First-principles data

Calculations on Pt3Si2 (No. 11) with r2SCAN yield a formation enthalpy of -0.57 eV atom⁻¹.